Calculated properties

Task: estimate the DFT (r2SCAN) result for La2GeAs [Cmcm, #63].
Answer: total spin moment 0.00 μB per formula unit

Q: What does DFT (PBE) give for μ-Ta7Fe6 (remark: other calculations of this phase find no net moment)?
A: The total spin moment per formula unit is 7.17 μB.